Computed values

| crystal | space group | case | method | remark | result |
|---|---|---|---|---|---|
| MnO4Sr | No. 14 | - | r2SCAN+U | - | average Sr vibrational frequency ωav 118 cm-1; average Mn vibrational frequency ωav 403 cm-1; average O vibrational frequency ωav 411 cm-1 |
| AgAlS2 | No. 166 | - | r2SCAN meta-GGA | - | constant-volume specific heat capacity at 298 K 0.441 kJ/(kg K) |
| Ir2La6SeTe3(20-1) slab | No. 12 | outermost layer Te, subsurface Te and 3 La and, on the other side, outermost layer Te, subsurface 3 La | r2SCAN+rVV10 | - | averaged surface energy E_surf 1.07 J/m^2; mean surface stress (fxx + fyy)/2 (tension positive) 0.0 N/m |
| film of rhombohedral CuAlO2(11-20) on SiO2(101) (P4_12_12) | - | - | r2SCAN+rVV10 with HSE06 band edges | - | hole barrier from CuAlO2 into SiO2 2.61 eV; electron barrier from SiO2 into CuAlO2 -1.45 eV |
| film of SiC(110) (F-43m) on rhombohedral LaAlO3(11-20) | - | - | r2SCAN+rVV10 with HSE06 band edges | - | hole barrier from SiC into LaAlO3 2.86 eV; electron barrier from LaAlO3 into SiC -0.161 eV |
| DyFO4S | No. 62 | - | r2SCAN meta-GGA | 4f levels left out | energy above the ground-state hull 0.0 meV/atom; mass per unit volume 5.03 g/cc |
| film of orthorhombic YF3(101) on orthorhombic BiF3(101) | - | - | r2SCAN+rVV10 with HSE06 band edges | - | hole barrier from YF3 into BiF3 -1.42 eV; electron barrier from BiF3 into YF3 3.13 eV |
| film of cubic BaO(100) on monoclinic TaON(111) | - | - | r2SCAN+rVV10 with HSE06 band edges | - | hole barrier from BaO into TaON 2.22 eV; electron barrier from TaON into BaO 2.36 eV |
| Ag2Ga3 | No. 164 | - | r2SCAN meta-GGA | - | absorption cross section per particle volume (C_abs/V) for a small sphere immersed in water, 400 to 700 nm 11 μm²/μm³; absorption cross section per particle volume (C_abs/V) for a small sphere immersed in water, 700 to 1350 nm 2.2 μm²/μm³ |
| SrTaAsO6 | P312 | at 600 K | r2SCAN meta-GGA | - | median mean free path of heat carriers 11 nm; median speed of heat-carrying phonons 2.6 km s⁻¹; median relaxation time of heat-carrying phonons 4.0 ps |
| BaO8V5 | No. 83 | with the lattice vectors of BaNb5O8 | DFT (PBEsol) | - | electronic DOS in a window of about ±0.4 eV centered on the Fermi energy 0.376 states/eV per atom |
| Ca3Ru2O7 | Cmc21 | at 300 K | r2SCAN meta-GGA | - | cubic anharmonic force as a percentage of the harmonic force at classical thermal displacements 17; 4ph percentage of the scattering rate of heat-carrying modes 7; wave-like tunneling share of κL in percent 11 |
| Hf4N5Ti(001) slab | No. 87 | - | r2SCAN meta-GGA | - | WF 2.2 eV |
| Br8CoLi6 | No. 225 | - | r2SCAN+U | - | energy above the ground-state hull 7 meV/atom; mass per unit volume 3.76 g/cc |
| In2N3Sc | No. 156 | neutral In vacancy (site 2 of 2), 24-atom cell, chemical potentials of the pure elements | r2SCAN meta-GGA | - | defect formation energy 6.2 eV |
| Bi2O7Y2 | No. 8 | - | r2SCAN meta-GGA | - | volume 14 Å³/atom |
| N8Sc7Y | No. 47 | substitutional Al on the Sc site (site 3 of 4), substituted fraction x = 1/14 | r2SCAN+D3(BJ) | - | energy of substitution 2.7 eV |
| B2LaNRh2 | No. 139 | - | HSE06 hybrid DFT | - | calculated E_gap 0.0 eV |
| Y2ScS3 | P-3m1 | - | r2SCAN meta-GGA | - | absorption cross section per particle volume (C_abs/V) for a small sphere immersed in water, 400 to 700 nm 65 μm²/μm³; absorption cross section per particle volume (C_abs/V) for a small sphere immersed in water, 700 to 1350 nm 2.6 μm²/μm³ |
| Ag2BaF6Mg | No. 14 | - | r2SCAN meta-GGA | has imaginary modes; without LO-TO splitting | highest Γ-point phonon frequency 483 cm-1 |
| SrFeZnGa2 | P4/mmm | - | r2SCAN meta-GGA | - | volume 20 Å³/atom |
| ClO8Pb2Se2V | No. 4 | - | DFT (PBE) | - | E_f -1.3 eV/atom |
| BiF5Mn | No. 15 | - | r2SCAN+U | - | energy above the ground-state hull 60 meV/atom; mass per unit volume 6.49 g/cc; E_form (SOC) -2.623 eV/atom |
| LiLa2ThS5 | Cmc21 | - | r2SCAN meta-GGA | - | principal EFG component Vzz at the Li site 0.14 ×10²¹ V/m²; asymmetry parameter η of the Li EFG tensor 0.07; unsigned quadrupole coupling constant (QCC) of Li 0.133 MHz; highest NQR transition frequency for Li 0.067 MHz; principal EFG component Vzz at the Th site 9.67 ×10²¹ V/m²; asymmetry parameter η of the Th EFG tensor 0.84 |
| Cr3N2(10-10) slab | No. 167 | outermost layer a half-occupied layer of Cr3N2, subsurface Cr3N2 | r2SCAN meta-GGA | - | Cr surface-atom displacement along the outward normal, referenced to the slab center -0.12 Å; N surface-atom displacement along the outward normal, referenced to the slab center -0.06 Å |
| ThCd2Pb | P4/mmm | - | r2SCAN meta-GGA | - | principal EFG component Vzz at the Pb site 64.0 ×10²¹ V/m²; asymmetry parameter η of the Pb EFG tensor 0.00 |
| AsIn4PSb2 | No. 25 | -0.5% biaxial strain parallel to (001) | DFT (PBEsol) | - | volume 30 Å³/atom |
| CoPdSn4 | P4/mmm | - | r2SCAN meta-GGA | - | volume 21 Å³/atom |
| ZrSnSeS3 | Pmn21 | - | r2SCAN+rVV10 | - | constant-volume specific heat capacity at 298 K 0.359 kJ/(kg K) |
| CaOS2V | No. 12 | - | r2SCAN meta-GGA | - | unsigned quadrupole coupling constant (QCC) of O 0.937 MHz; highest NQR transition frequency for O 0.277 MHz |
| LaOS(110) slab | No. 64 | outermost layer La, subsurface S, from the bulk band edges | HSE06 hybrid DFT | - | E_vac − E_VBM 3.7 eV |
| bixbyite In2O3 | Ia-3 | Se on O's site | r2SCAN with HSE06 band edges | further charges may be stable | photoluminescence linewidth at 300 K for recombination of a valence-band hole with the defect in charge state 0 0.48 eV |